Computed values

Within DFT (r2SCAN), AuPtAgO4 (Imma) is found to have a hull distance of 97 meV atom⁻¹, an E_coh per atom of 3.63 eV per atom, a Fermi-level density of states of 0.29 per eV per atom, an unrenormalised electronic heat capacity coefficient of 4.69 mJ/(mol K²), a D_calc of 9.82 g/cc and a formation energy per atom including spin-orbit coupling of -0.320 eV per atom.
Within DFT (r2SCAN), Zr2PN (P63/mmc) is found to have a hull distance of 101 meV atom⁻¹, an E_coh per atom of 6.54 eV per atom, a Fermi-level density of states of 0.14 per eV per atom, an unrenormalised electronic heat capacity coefficient of 1.32 mJ/(mol K²) and a D_calc of 6.22 g/cc.
BiZrHf (I4mm) was studied in DFT (r2SCAN), where its hull distance equals 61 meV atom⁻¹, its E_coh per atom equals 5.05 eV per atom, its Fermi-level density of states equals 0.59 per eV per atom, its unrenormalised electronic heat capacity coefficient equals 4.20 mJ/(mol K²), its D_calc equals 11.42 g/cc and its formation energy per atom including spin-orbit coupling equals -0.238 eV per atom.
Within r2SCAN+U, Pd4Cu3YO12 (Im-3) is found to have a hull distance of 51 meV atom⁻¹, a Fermi-level density of states of 0.24 per eV per atom, an unrenormalised electronic heat capacity coefficient of 11.6 mJ/(mol K²) and a D_calc of 7.09 g/cc.
Within DFT (r2SCAN), Al3CuHf2 (R-3m) is found to have a hull distance of 0.0 meV atom⁻¹, an E_coh per atom of 5.07 eV per atom, a Fermi-level density of states of 0.58 per eV per atom, an unrenormalised electronic heat capacity coefficient of 8.16 mJ/(mol K²), a D_calc of 8.46 g/cc and a formation energy per atom including spin-orbit coupling of -0.503 eV per atom.
Within DFT (r2SCAN), Ru2CuKO8 (R-3) is found to have a hull distance of 70 meV atom⁻¹, an E_coh per atom of 4.32 eV per atom, a Fermi-level density of states of 0.26 per eV per atom, an unrenormalised electronic heat capacity coefficient of 7.2 mJ/(mol K²) and a D_calc of 4.18 g/cc.
Within DFT (r2SCAN), Fe14VGe (Cmmm) is found to have a hull distance of 15 meV atom⁻¹, an E_coh per atom of 4.67 eV per atom, a Fermi-level density of states of 0.56 per eV per atom, an unrenormalised electronic heat capacity coefficient of 21.0 mJ/(mol K²) and a D_calc of 7.89 g/cc.
SrCoZn (Imma) was studied in DFT (r2SCAN), where its hull distance equals 298 meV atom⁻¹, its E_coh per atom equals 2.50 eV per atom, its Fermi-level density of states equals 0.38 per eV per atom, its unrenormalised electronic heat capacity coefficient equals 2.67 mJ/(mol K²) and its D_calc equals 5.89 g/cc.
Within DFT (r2SCAN), ZnSc2YC (P4/mmm) is found to have a hull distance of 46 meV atom⁻¹, an E_coh per atom of 4.71 eV per atom, a Fermi-level density of states of 0.59 per eV per atom, an unrenormalised electronic heat capacity coefficient of 7.00 mJ/(mol K²) and a D_calc of 4.29 g/cc.
Sn3Ge (P-4m2) was studied in DFT (r2SCAN), where its hull distance equals 40 meV atom⁻¹, its E_coh per atom equals 3.38 eV per atom, its Fermi-level density of states equals 0.04 per eV per atom, its unrenormalised electronic heat capacity coefficient equals 0.40 mJ/(mol K²), its D_calc equals 5.55 g/cc and its formation energy per atom including spin-orbit coupling equals 0.040 eV per atom.
Within DFT (r2SCAN), Sc4Pt2Cu (R-3m) is found to have a hull distance of 35 meV atom⁻¹, an E_coh per atom of 5.37 eV per atom, a Fermi-level density of states of 0.69 per eV per atom, an unrenormalised electronic heat capacity coefficient of 11.41 mJ/(mol K²), a D_calc of 7.79 g/cc and a formation energy per atom including spin-orbit coupling of -0.897 eV per atom.
Within DFT (r2SCAN), AlCrMg14 (Amm2) is found to have a hull distance of 67 meV atom⁻¹, an E_coh per atom of 1.90 eV per atom, a Fermi-level density of states of 0.38 per eV per atom, an unrenormalised electronic heat capacity coefficient of 14.6 mJ/(mol K²) and a D_calc of 2.02 g/cc.